DFT results

When trigonal GaGeO₃ (P3̄1m) is calculated with evGW0 from r2SCAN, the Eg^dir (evGW₀) is 5.09 eV.